First-principles data

crystal & symmetry & theory & result \\
\hline
RhNi$_{6}$Cu$_{5}$ & Immm & SevenNet-l3i5 (machine-learned potential) & volume of the unit cell (Z = 2) 275.2 Å³; volume per atom 11.47 Å³ \\
AcPdSn & Imm2 & r2SCAN & unit cell volume 322.4 Å³; number of atoms in the cell 12 \\
BaAg2Au3 & Cmcm & r2SCAN & cell volume V (Z = 4) 569.8 Å³ \\
Ca$_{3}$SbN & Pm$\bar{3}$m & r²SCAN+rVV10 & volume of the conventional unit cell 112.6 Å³; number of formula units Z 1; volume per atom 22.52 Å³ \\
Mg$_{2}$PdIn & P4/mmm & MS2 & unit cell volume (Z = 1) 73.25 Å³; volume per atom 18.31 Å³ \\
Na$_{2}$TiS$_{3}$ & C2/m & r²SCAN+rVV10 & unit-cell volume 460.3 Å³; number of formula units Z 4 \\
Mg$_{3}$Zn$_{2}$CdO$_{6}$ & P31m & r2SCAN & unit cell volume (12 atoms) 149.7 Å³; volume per atom 12.48 Å³ \\
SrZn$_{4}$ & Cmcm & r2SCAN & unit-cell volume 400.8 Å³; number of atoms in the cell 20 \\
KYSiSe$_{4}$ & P2$_{1}$ & r²SCAN+rVV10 & conventional cell volume 383.7 Å³; number of atoms in the cell 14; volume per atom 27.41 Å³ \\
Ta$_{4}$HfNbC$_{2}$N$_{4}$ & P3m1 & PBE & unit cell volume (12 atoms) 136.0 Å³ \\
Ga4PAs2Sb & Amm2 & PBEsol+D3(BJ) & cell volume V 372.1 Å³; number of formula units Z 2 \\
Ta$_{2}$CoCuSn$_{2}$ & P3m1 & PBEsol & cell volume V (Z = 1) 97.93 Å³ \\
C$_{6}$H$_{12}$CaO$_{14}$P$_{2}$ & P$\bar{1}$ & r²SCAN+rVV10 & conventional cell volume 337.4 Å³; number of atoms in the cell 35 \\
Ca$_{2}$BiTaO$_{6}$ & I4/m & PBE & cell volume (Z = 2) 289.2 Å³ \\
Li$_{2}$BeB$_{2}$O$_{5}$ & C2/c & r2SCAN & volume of the unit cell 352.8 Å³; number of formula units Z 4; volume per atom 8.820 Å³ \\
Ti$_{4}$MoNi$_{3}$ & P4/mmm & r2SCAN & unit-cell volume 111.9 Å³; number of atoms in the cell 8 \\
NiO & F$\bar{4}$3m & LDA & unit cell volume 81.26 Å³; number of formula units Z 4 \\
C$_{7}$H$_{8}$N$_{4}$Te & P2$_{1}$ & HSE06+D3(BJ) & conventional cell volume (40 atoms) 440.6 Å³ \\
CaK$_{2}$Se$_{2}$ & P$\bar{3}$m1 & PBEsol & volume of the conventional unit cell 153.3 Å³; number of atoms in the cell 5 \\
ScFe2Sn & I4/mmm & r2SCAN & volume of the conventional unit cell 128.5 Å³; number of atoms in the cell 8; volume per atom 16.06 Å³ \\
LaFe$_{2}$ & Fd$\bar{3}$m & PBEsol & cell volume (24 atoms) 386.4 Å³; volume per atom 16.10 Å³ \\
FrKBr2 & R-3m & PET-MAD-S 1.6 (machine-learned potential) & conventional cell volume (hexagonal axes) 525.5 Å³; number of atoms in the cell 12 \\
Ge2ZrHfO6 & Pmm2 & SevenNet-0 (machine-learned potential) & volume of the unit cell 142.0 Å³; number of formula units Z 1; volume per atom 14.20 Å³ \\
Nb$_{3}$W$_{5}$ & Im$\bar{3}$m & r2SCAN & unit cell volume (16 atoms) 264.5 Å³ \\